| compound | space group | method | result |
|---|---|---|---|
| ordered Cs0.75K0.25Br | Im-3m | PBE | cell volume V 646.9 Å³; number of atoms in the cell 16 |
| Be2SnPbSb4 | I-4 | PET-OMAD-S (machine-learned potential) | cell volume V 448.3 Å³; number of formula units Z 2; volume per atom 28.02 Å³ |
| BeCd4Zn3Te8 | Pm | PET-MAD-S 1.6 (machine-learned potential) | cell volume V (Z = 1) 493.9 Å³; volume per atom 30.87 Å³ |
| NbVW | I4mm | r2SCAN | cell volume V 94.03 Å³; number of atoms in the cell 6 |
| PuPd3C | Pm-3m | LDA | cell volume V (Z = 1) 75.22 Å³ |
| GdRu2Ge2 | I4/mmm | r2SCAN | cell volume V 178.1 Å³; number of atoms in the cell 10; volume per atom 17.81 Å³ |
| Pu3Ru2In | P4/mmm | PBE | cell volume V (12 atoms) 260.0 Å³ |
| cadmium metaborate | I4/m | PBEsol | cell volume V 144.7 Å³; number of formula units Z 2 |
| Li2Be3Si | P63/mmc | r2SCAN | cell volume V 132.8 Å³; number of formula units Z 2; volume per atom 11.07 Å³ |
| InAlO3 | R3m | PET-OMat-S (machine-learned potential) | cell volume V (hexagonal axes, 15 atoms) 168.6 Å³ |
| B5AlN4P2 | R3 | r2SCAN | cell volume V (hexagonal axes) 322.3 Å³; number of atoms in the cell 36; volume per atom 8.952 Å³ |
| Ir2In3 | P-3m1 | r2SCAN | cell volume V (Z = 1) 97.15 Å³; volume per atom 19.43 Å³ |
| CrSi3 | P6222 | r2SCAN | cell volume V (Z = 6) 311.3 Å³ |
| Y3Pt2CuAl3 | P-62m | MACE-MPA-0 (machine-learned potential) | cell volume V (9 atoms) 179.4 Å³ |
| Al3PAs2 | P3m1 | WC | cell volume V 132.6 Å³; number of atoms in the cell 6 |
| Al4Zr2C5 | R-3m | r2SCAN | cell volume V (hexagonal axes) 396.3 Å³; number of atoms in the cell 33 |